| Crystal | Space group | System | Method | Remark | Result | experiment |
|---|---|---|---|---|---|---|
| CaFAt | P4/nmm | - | r2SCAN+D4 | - | hole effective mass (harmonic mean over directions) 0.672 m_0 | - |
| SrCoSeO₆ | C2 | - | r2SCAN+U | - | valence-band effective DOS at room temperature 7.7e+19 cm⁻³; energy offset ΔE to the next same-spin valence band 0.31 eV; energy separation between the spin-up and spin-down valence-band maxima 0.14 eV | - |
| Zn₅Al | Cmmm | - | r2SCAN | - | hyperbolic spectral bandwidth Δ(ħω) 0.00 eV; average interband dielectric loss factor ε″ over the 800–2500 nm band 26 | - |
| La₂YGe₂ | P4/mbm | - | r2SCAN | - | relative change in magnetic moment per unit volumetric strain, (dM/M)/(dV/V) 0.11; inverse volume compressibility 62.6 GPa | - |
| CrN | Pnma | - | RPA@r2SCAN | - | formation energy from the elements -0.54 eV atom⁻¹ | CrN (cubic, Fm-3m): formation enthalpy = -124 kJ/mol |
| VSnO₄ | I4₁md | - | r2SCAN | - | volumetric mass density 5.905 g/cm^3; average distance from each atom to its closest neighbor 1.939 Å; a-axis length 6.512 Å; c 6.197 Å; mean bond length at the Sn site for 6-fold coordination 2.047 Å; mean bond length at the V site for 6-fold coordination 1.952 Å | - |
| TiSnO | P3m1 | - | r2SCAN+rVV10 | - | lowest optical phonon frequency at Γ (imaginary shown as negative) 76.47 1/cm | - |
| Sb₂TeI | R3̄m | - | r2SCAN+rVV10 | - | modulus of elasticity in shear 13 GPa; E-modulus 32 GPa | - |
| KTlPb2Br6 | R3 | - | r2SCAN + spin-orbit coupling | - | spin-orbit-induced spin splitting in the valence band 31 meV; linear-in-k valence-band spin-splitting parameter 0.49 eV Å; conduction-band spin splitting Δc 180 meV; SOC-induced spin-splitting parameter α (conduction band) 1.4 eV Å | - |
| Ba₃HgN₂O | P4/mmm | - | SevenNet-0 (machine-learned potential) | - | Hill shear modulus 24.51 GPa; isotropic Young's modulus in the Voigt–Reuss–Hill (VRH) scheme 63.42 GPa; elastic stiffness coefficient c11 73.55 GPa; elastic stiffness coefficient c12 29.79 GPa; elastic stiffness coefficient c13 38.16 GPa; elastic stiffness coefficient c33 116.4 GPa | - |
| AgVCl₅ | C2/c | - | r2SCAN+U+rVV10 | - | effective mass of holes at 2° to the c-axis 0.72 m_0; hole mass 2° off the bc-plane normal 9.1 m_0; mh* (∥ b) 38 m_0 | - |
| Pd₃In | Pm3̄m | - | vdW-DF2 | without LO-TO splitting | top zone-centre optical mode 159 1/cm | - |
| Hf2Ni2Sn | P4/mbm | - | r2SCAN | - | interband imaginary permittivity ε″ at 3 eV 18; interband imaginary permittivity ε″ at 5 eV 10 | - |
| Na2ZnO2 | P21/c | - | perturbation theory (r2SCAN) | - | AMSET input high-frequency relative permittivity 3.3 | - |
| Ba₃Ga₃NbSi₂O₁₄ (barium niobium gallium silicate) | P321 | - | r2SCANh, of the electrons alone, at long wavelengths | - | refractive index anisotropy (Δn) 0.049; index of refraction (n) 1.807 | - |
| CsAcCdTe₃ | Cmcm | - | r2SCAN+rVV10 | - | volume 41.2 Å³/atom | - |
| BaLu₂O₄ | Fd3̄m | - | r2SCAN | - | K/μ 3.46; vl 4.61 km s⁻¹; transverse sound velocity 2.11 km s⁻¹; mean sound velocity vm 2.37 km s⁻¹; Debye temperature 276 K; minimum lattice thermal conductivity 0.75 W/m-K | - |
| Cs2SrCd2O4 | C2/m | - | r2SCAN | - | average Bader charge of Cs 0.80 e; average Bader charge of Sr 1.58 e; average Bader charge of Cd 1.05 e; average Bader charge of O -1.32 e | - |
| MgBeO₂ | Pna2₁ | 600 K | r2SCAN | - | lattice thermal conductivity along the a axis within a single 100 nm grain 7.6 W/m-K; lattice thermal conductivity along the b axis within a single 100 nm grain 8.0 W/m-K; κL ∥ c (within one 100 nm grain) 8.7 W/m-K | - |
| Rb4CuCo2O7 | P-1 | - | r2SCAN+U shifted to the HSE06 gap | - | n∞ 1.82; electronic dielectric constant 3.32; 589 nm refractive index 1.90; long-wavelength Δn 0.236; Δn(589 nm) 0.304; reciprocal dispersive power 12 | - |
| LaMoN3 | Pmc21 | -0.8% uniaxial strain along [010] | r2SCAN | - | a-axis length 3.914 Å; length of lattice vector b 5.709 Å; c 5.948 Å; volumetric mass density 6.918 g/cm^3; average distance from each atom to its closest neighbor 1.982 Å; minimum distance from Mo to its nearest neighbors 1.799 Å | - |
| Sc₃Zr₂TiCo₆ | Cmmm | - | PBEsol+DMFT | - | largest lasting magnetic moment of any d shell in the paramagnetic regime 0.397 μB; largest unscreened (instantaneous) d-shell local moment 1.608 μB; mass enhancement factor 1.673 | - |
| Mg(AsF₆)₂ (magnesium hexafluoroarsenate) | P1̄ | - | r2SCAN+rVV10 | - | Mg RMS displacement per axis at 0 K 0.053 Å; As RMS displacement per axis at 0 K 0.039 Å; F RMS displacement per axis at 0 K 0.064 Å | - |
| PuPO | Cmcm | - | r2SCAN | - | volumetric mass density 9.75 g/cm^3 | - |
| In₃GaSe₄ | Cm | - | rVV10 | - | formation energy from the elements -0.49 eV atom⁻¹ | - |
| HfTi₂S₅Se | P3m1 | - | mBEEF | doubtful: it includes the strain energy of another functional's geometry | formation energy from the elements -1.45 eV atom⁻¹ | - |
| C₇H₁₇Cl₃NOTa | P1̄ | - | r2SCAN+rVV10 | - | average Bader charge of N -1.20 e; average Bader charge of H 0.03 e; average Bader charge of Ta 2.66 e; average Bader charge of C 0.15 e; average Bader charge of O -1.11 e; average Bader charge of Cl -0.64 e | - |
| Y₃AlC₃ | Pmma | free carriers (electrons) | HSE06 + spin-orbit coupling | - | Seebeck coefficient S at T = 900 K and doping concentration 1e+18 cm⁻³ -3 uV/K; Seebeck coefficient S at T = 900 K and doping concentration 1e+19 cm⁻³ -3 uV/K; Seebeck coefficient S at T = 900 K and doping concentration 1e+20 cm⁻³ -2 uV/K | - |
| rock-salt lead monotelluride | Fm3̄m | interstitial Te (Teᵢ), under the most favorable growth conditions for the defect | r2SCAN+rVV10 with HSE06 band edges | further charges may be stable | defect formation energy ΔHD,q (q = +2, EF = EV) 1.74 eV; defect formation energy ΔHD,q (q = +1, EF = EV) 1.96 eV; defect formation energy ΔHD,q (q = 0, EF = EV) 2.12 eV; defect formation energy ΔHD,q (q = -2, EF = EV) 4.64 eV | - |
| BeSe (110) [F4̄3m] contacted by TiO (001) [C2/m] | - | - | r2SCAN+rVV10 with HSE06 band edges | this method failed a lab check: a barrier's change between two metals on one substrate | ΦBn 0.94 eV; ΦBp 2.39 eV | - |
| MgRhCuIn | Pmmm | - | r2SCAN | - | ħω_p (intraband, unscreened) 6.12 eV; smallest principal value of unscreened ħω_p 5.23 eV; lowest plasmon frequency 12.87 eV; LSPR quality factor −ε′/ε″ (λ = 633 nm) 0.11; solar absorptance αs (opaque) 37 %; visible transmittance T_vis at a film thickness of 10 nm 38 % | - |
| Li₅GeP₃ | P2₁/c | - | r2SCAN | - | avg. Bader vol. (Li) 3.8 Å^3; avg. Bader vol. (Ge) 16.3 Å^3; avg. Bader vol. (P) 36.1 Å^3 | - |